DFT results

We ran r²SCAN+SOC on MgAg2GeS2Te2 (space group Fmm2) and found that its conventional cell volume (Z = 4) is 857.1 Å³.

We ran r2SCAN on L10 CuAu (space group P4/mmm) and found that its conventional cell volume (2 atoms) is 29.07 Å³.